Q: What does r2SCAN+rVV10 give for C15H16Cl2N2Pd (P-1)?
A: The energy above hull is 181 meV/atom, the cohesive energy is 4.84 eV/atom and the density is 1.79 g/cm³.

Task: estimate the r²SCAN result for NaGa₃O₂F₆ (#164).
Answer: energy above hull 39 meV/atom, cohesive energy 4.39 eV/atom and density 4.18 g/cm³

Q: What does r²SCAN give for SrPt₂S₃ (#92)?
A: The energy above hull is 86 meV/atom, the cohesive energy is 4.77 eV/atom, the density is 6.87 g/cm³ and the formation energy with spin-orbit coupling is -1.081 eV/atom.

Task: estimate the r2SCAN+rVV10 result for Pb₅InBr₁₁ (#12).
Answer: energy above hull 82 meV/atom, cohesive energy 2.97 eV/atom, density 5.97 g/cm³ and formation energy with spin-orbit coupling -0.856 eV/atom

Q: What does r2SCAN+rVV10 give for Rb₂InBr₃ (#15)?
A: The energy above hull is 32 meV/atom, the cohesive energy is 3.00 eV/atom and the density is 3.82 g/cm³.

Q: What does r²SCAN give for Cs₃Rb₃Zn₂O₅ (#8)?
A: The energy above hull is 14 meV/atom, the cohesive energy is 3.01 eV/atom and the density is 4.64 g/cm³.

Task: estimate the r2SCAN+rVV10 result for Rb₂LiAlBi₂ (#72).
Answer: energy above hull 0.0 meV/atom, cohesive energy 2.55 eV/atom, density 5.14 g/cm³ and formation energy with spin-orbit coupling -0.505 eV/atom

Q: What does r2SCAN+rVV10 give for Ag₃InTiSe₄ (#215)?
A: The energy above hull is 162 meV/atom, the cohesive energy is 3.59 eV/atom and the density is 5.35 g/cm³.

Task: estimate the r2SCAN+rVV10 result for CeS₂Br₂ (#12).
Answer: energy above hull 51 meV/atom, cohesive energy 4.22 eV/atom and density 4.04 g/cm³

Task: estimate the r2SCAN+rVV10 result for C₁₃H₁₄Cl₂CoN₂ (#44).
Answer: energy above hull 147 meV/atom, cohesive energy 4.87 eV/atom and density 1.75 g/cm³

Task: estimate the r2SCAN+rVV10 result for TlCeAuSe₃ (#63).
Answer: energy above hull 23 meV/atom, cohesive energy 4.19 eV/atom, density 8.12 g/cm³ and formation energy with spin-orbit coupling -1.060 eV/atom

Task: estimate the r²SCAN result for Bi3In5S12 (C2/m).
Answer: energy above hull 10 meV/atom, cohesive energy 3.35 eV/atom, density 5.60 g/cm³ and formation energy with spin-orbit coupling -0.587 eV/atom

Q: What does r²SCAN give for SrYCuS₃ (#11)?
A: The energy above hull is 22 meV/atom, the cohesive energy is 5.04 eV/atom and the density is 4.10 g/cm³.

Task: estimate the r2SCAN+rVV10 result for C₂H₉N₉O (#2).
Answer: energy above hull 208 meV/atom, cohesive energy 4.07 eV/atom and density 1.72 g/cm³

Q: What does r2SCAN+U+rVV10 give for BiCrI₆ (#5)?
A: The energy above hull is 24 meV/atom, the density is 5.42 g/cm³ and the formation energy with spin-orbit coupling is -0.470 eV/atom.

Task: estimate the r2SCAN+U result for monoclinic lithium hexafluorovanadate(III).
Answer: energy above hull 0.0 meV/atom and density 3.02 g/cm³